DFT results

With DFT-r2SCAN, we obtain for amorphous Zr42Hf26Si19La13 oxide (remark: a learned potential made the glass) a static dielectric constant of 17.178.

Calculations on a dilute Cu dopant in L10 FePd with DFT-r2SCAN (remark: it replaces Fe) yield a heat of solution at saturation of 0.22 eV and a change of volume of -0.4 Å³ per solute atom.

Calculations on tetragonal Li2BaSnS4 (I-42m, No. 121) with r²SCAN shifted to the HSE06 gap yield a refractive index at 589 nm (across c) of 2.25 and a refractive index at 589 nm (along c) of 2.23.

With r²SCAN+U, we obtain for triclinic MgZn6V12O24 (P1, No. 1) an energy above hull of 81 meV/atom and a density of 5.13 g/cm³.

Calculations on churchite-type YPO4·2H2O with r²SCAN+rVV10 yield a bulk over shear modulus of 2.63, a longitudinal sound speed of 6.21 km/s, a transverse sound speed of 3.12 km/s, a mean sound speed of 3.50 km/s, a Debye temperature of 492 K and a minimum lattice thermal conductivity of 1.5 W/(m K).

Calculations on sinoite (Si2N2O) (-3% isotropic strain within the (010) plane) with DFT-PBEsol yield a lowest optical phonon at the zone centre (negative if imaginary) of 197.5 cm⁻¹, a mean lattice thermal conductivity at 300 K of 70.18 W/(m K) and a mean lattice thermal conductivity at 300 K with a single isotope of each element of 71.09 W/(m K).

With AM05, we obtain for cubic Nb3Ru (Fm-3m, No. 225) (pressure: 10 GPa) a lowest optical phonon at the zone centre (negative if imaginary) of 213.4 cm⁻¹.

Calculations on CaCu3Ga4 (P4/mmm) with DFT-r2SCAN yield a shear modulus of 33.2 GPa, a Young's modulus of 87.9 GPa, a Poisson ratio of 0.32, a density of 6.29 g/cm³, a hydrostatic bulk modulus of 82.6 GPa and a universal anisotropy index of 0.62.

Calculations on monoclinic Cu2HfTeS2 (C2/m, No. 12) with DFT-r2SCAN yield a calculated band gap of 0.48 eV.

With DFT-r2SCAN, we obtain for monoclinic Ru2Rh (C2/m, No. 12) a wavelength (dip in reflectance) of 640 nm and a reflectance (dip in reflectance) of 71 %.

With HSE06 with spin–orbit coupling, we obtain for AsTeSe (C2/m) a undoped carriers of each sign (300 K) of 6.4e+14 per cm³, a undoped carriers of each sign (600 K) of 2e+17 per cm³ and a undoped carriers of each sign (900 K) of 2.5e+18 per cm³.

With DFT-r2SCAN, we obtain for hexagonal BaPd3Ga2 (P6/mmm, No. 191) an absorption of a small sphere in water (400 to 700 nm) of 22 μm²/μm³ and an absorption of a small sphere in water (700 to 1350 nm) of 5.0 μm²/μm³.

With DFT-r2SCAN, we obtain for FeIr4Zn2Ge (P4/mmm) a mean interband ε2 from 800 to 2500 nm of 21.

With PBEsol+DMFT at 600 K with a fixed double counting, we obtain for cubic Ti2MnRh (Fm-3m, No. 225) (double counting: fixed, bands: pbesol, kelvin: 600) a magnetic ions' share of the states at the poorer edge of the gap by DMFT, taken as 0 if there is no gap or a wide band sets it of 0.00 % and a mean lasting moment of the Mn atoms by DMFT of 0.10 μB.

Calculations on monoclinic Y6GeAs2Te3 (C2/m, No. 12) with r²SCAN+rVV10 yield a states at the Fermi level of 0.32 per eV per atom.

With r²SCAN+rVV10 with HSE06 band edges, we obtain for nitrogen at the selenium position (N_Se) in monoclinic HgCd2Se3 (Cc, No. 9) (4a site at x = 0.37, y = 0.25, z = 0.63, growth conditions giving the lowest defect formation energy) a formation energy with Fermi level in mid gap of 3.93 eV.